Within r2SCAN with HSE06 band edges, antisite magnesium on the molybdenum sublattice (Mg(Mo)) in rocksaline MgMoN2 is found to have an unpaired electron count at charge -1 of 1 and an unpaired electron count at charge -2 of 0.00.
Within r2SCAN with HSE06 band edges, a bismuth-on-lead substitution (Bi(Pb)) in Pb3GeO5 [P2_1] (site 2a at 0.48 0.25 0.05) is found to have an unpaired electron count at charge +1 of 0.00, an unpaired electron count at charge 0 of 1 and an unpaired electron count at charge -1 of 0.00.